Hg3O2Cl2 (P21/c, monoclinic) by r2SCAN meta-GGA → volume of the unit cell (Z = 2) 277.6 Å³
CdZn3S3Te (Cm) by HSE06 hybrid DFT → volume of the unit cell 374.6 Å³, number of formula units Z 2, volume per atom 23.41 Å³
Cd4Zn2SSe5 (P3m1, trigonal) by r2SCAN meta-GGA → volume of the unit cell 314.7 Å³, number of formula units Z 1
Pb7SnSe8 (Fm-3m, cubic) by DFT-LDA → volume of the unit cell (Z = 4) 1719 Å³
Au7Cu (I4/mmm) by SevenNet-l3i5 (machine-learned potential) → volume of the unit cell 278.7 Å³, number of formula units Z 2, volume per atom 17.42 Å³
BaCu6P2 (P4/mmm, tetragonal) by r²SCAN+rVV10 → volume of the unit cell 141.8 Å³, number of atoms in the cell 9
BaSr2CaTe4 (P2/m, monoclinic) by DFT (PBEsol) → volume of the unit cell (8 atoms) 292.2 Å³
PdSb4 (Ccce) by DFT (PBE) → volume of the unit cell 512.6 Å³, number of formula units Z 4
B2 MgAg by DFT (PBE) → volume of the unit cell 37.03 Å³, number of formula units Z 1
Pb3ZnSSe3 (Cm, monoclinic) by MACE-MPA-0 (machine-learned potential) → volume of the unit cell (Z = 2) 465.2 Å³
ZrPdPtGe2 (I-4m2) by DFT (PBEsol) → volume of the unit cell 168.3 Å³, number of atoms in the cell 10, volume per atom 16.83 Å³
NiB (P63/mmc, hexagonal) by DFT (PBEsol) → volume of the unit cell (Z = 2) 33.34 Å³
2H-MoTe2 by rev-vdW-DF2 → volume of the unit cell (Z = 2) 152.1 Å³
ScNbB4 (P6/mmm) by r2SCAN meta-GGA → volume of the unit cell 57.12 Å³, number of atoms in the cell 6, volume per atom 9.520 Å³
Mn2B5 (P63/mmc, hexagonal) by r2SCAN meta-GGA → volume of the unit cell 103.7 Å³, number of atoms in the cell 14
NiPo (P63/mmc) by r2SCAN meta-GGA → volume of the unit cell 80.72 Å³, number of formula units Z 2
Ga3Pu(BO3)4 (C2) by r2SCAN meta-GGA → volume of the unit cell 391.6 Å³, number of atoms in the cell 40
AcRuCoO6 (P312, trigonal) by DFT (PBEsol) → volume of the unit cell 115.6 Å³, number of atoms in the cell 9
Rb2TeS (Pnma, orthorhombic) by r²SCAN+rVV10 → volume of the unit cell 570.6 Å³, number of formula units Z 4
TiTaMo6 (P4/mmm, tetragonal) by DFT (PBE) → volume of the unit cell 128.3 Å³, number of formula units Z 1
VTiC2 (R-3m) by SevenNet-l3i5 (machine-learned potential) → volume of the unit cell (hexagonal axes, 12 atoms) 114.7 Å³
PtAlNbO6 (P21212, orthorhombic) by r2SCAN meta-GGA → volume of the unit cell (72 atoms) 753.8 Å³
Zr2Al3 (P4/m, tetragonal) by r2SCAN meta-GGA → volume of the unit cell 185.6 Å³, number of formula units Z 2, volume per atom 18.56 Å³
TlLaBr4 (C2/c, monoclinic) by r²SCAN+rVV10 → volume of the unit cell 958.6 Å³, number of atoms in the cell 24, volume per atom 39.94 Å³